Within DFT-r2SCAN, BaSr3Bi4O12 [P1, #1] is found to have a shear modulus G of 53.1 GPa, a Young's modulus E of 138 GPa, a Poisson's ratio ν of 0.31, a crystal density of 7.51 g/cm³, a bulk modulus of 118 GPa and an elastic anisotropy index Aᵁ of 0.15. Within DFT-r2SCAN, KV3O8 [P21/m, #11] is found to have a position of the strongest infrared absorption band of 497 cm^-1, a highest infrared intensity among the vibrational modes of 2361 km/mol, a ΣI_IR of 12574 km/mol and a maximum polar LO phonon wavenumber of 1074 cm^-1. Within r2SCAN+rVV10, C24H30F8N2O6 [P-1, #2] is found to have a mean Bader basin volume V_Bader of C of 8.0 Å3, a mean Bader basin volume V_Bader of H of 6.1 Å3, a mean Bader basin volume V_Bader of O of 13.0 Å3, a mean Bader basin volume V_Bader of N of 16.3 Å3 and a mean Bader basin volume V_Bader of F of 15.4 Å3. Within r2SCAN + SOC, holes in AgCuO2 [C2/m] (remark: The undoped crystal's own electrons and holes change the coefficient by 10 μV/K or more up to 10²⁰ per cm³ at 300 K, up to 10²¹ at 600 K and up to 10²¹ at 900 K, and the second set's often at heavier doping and lower temperature too. Those values, of which some even have their sign reversed, hang on the overlap, and on giving electrons and holes the same relaxation time. r2SCAN can close a real gap. HSE06 gives these bands a gap of 0.83 eV) is found to have a thermopower S with 1e+18 carriers/cm³ at 900 K of -21 uV/K, a thermopower S with 1e+19 carriers/cm³ at 900 K of -20 uV/K, a thermopower S with 1e+20 carriers/cm³ at 900 K of -13 uV/K and a thermopower S with 1e+21 carriers/cm³ at 900 K of 48 uV/K. Within r2SCAN+rVV10 with HSE06 band edges, fluorine incorporated on the tellurium sublattice in sulvanite-type Cu3TaTe4 (defect formation energy minimized over growth conditions) (remark: further charges may be stable) is found to have a formation energy E_f of the defect with charge +1 for a Fermi level at the top of the valence band of 1.42 eV, a formation energy E_f of the defect with charge 0 for a Fermi level at the top of the valence band of 2.90 eV and a formation energy E_f of the defect with charge -1 for a Fermi level at the top of the valence band of 4.31 eV. The (001) surface of BiAsO4 [P21/c] (ending in O over 2 O, from the bulk band edges) was studied in DFT-r2SCAN, where its E_vac − E_CBM equals 4.18 eV. Within DFT-r2SCAN, Ag3Zn5 [Cmmm] is found to have a volume-normalised absorption cross-section of a small spherical particle in water over 400–700 nm of 11 μm²/μm³ and a volume-normalised absorption cross-section of a small spherical particle in water over 700–1350 nm of 2.1 μm²/μm³. Within DFT-r2SCAN, Yb2WO6 [P2/c, #13] is found to have an Yb 5d electron count per atom (filled states) of 1.1, an Yb 5d-band center vs. VBM (occupied states) of -3.59 eV, an Yb 4f electron count per atom (filled states) of 13, an Yb 4f-band center vs. VBM (occupied states) of -1.44 eV, a W 5d electron count per atom (filled states) of 3.0 and a W 5d-band center vs. VBM (occupied states) of -4.91 eV. HgP2 [Pna21, #33] was studied in DFT-HSE06, where its computed band gap equals 1.98 eV. Within DD-r2SCANH, thortveitite (Sc2Si2O7) is found to have a computed largest gap near EF of 8.142 eV and a computed energy gap between occupied and unoccupied states of 8.142 eV. Hole-type charge carriers in Li3Zn2Sn4 [P63/mmc, #194] was studied in HSE06 + SOC, where its thermopower S with 1e+21 carriers/cm³ at room temperature equals 10 uV/K. Within r2SCAN + SOC, Fe2CuAl [I4/mmm, #139] is found to have a local orbital moment on Cu for spin quantisation along the c axis of 0.005 μB and a μ_orb of Cu (spins ∥ a) of 0.006 μB. FrCsAgTlCl6 [F-43m, #216] was studied in PBEsol+SOC, where its G_VRH equals 11.39 GPa, its VRH-averaged elastic modulus E equals 30.62 GPa, its second-order elastic constant C11 equals 48.64 GPa, its second-order elastic constant C12 equals 24.72 GPa, its second-order elastic constant C44 equals 11.03 GPa and its Poisson's ratio (Voigt–Reuss–Hill average) equals 0.344. Ba4PdAs2 [I-42d] (temperature: 600, bands: hse06, doping: 19) was studied in Boltzmann transport with scattering in proportion to the density of states (r2SCAN's bands fitted to HSE06's, with spin-orbit coupling), where its Seebeck coefficient α at 600 K for 10¹⁹ cm⁻³ electron doping with relaxation time τ ∝ 1/DOS equals -343 uV/K and its thermoelectric power for 10¹⁹ holes/cm³ at 600 K in the DOS scattering model equals 267 uV/K. Within DFT-r2SCAN, LaNiIrAl5 [Imm2] is found to have a volume-normalised absorption cross-section of a small spherical particle in water over 400–700 nm of 17 μm²/μm³ and a volume-normalised absorption cross-section of a small spherical particle in water over 700–1350 nm of 5.3 μm²/μm³. Within r2SCAN0, ScNb2O6 [P21/c, #14] is found to have a volume of 11.8 Å³ per atom.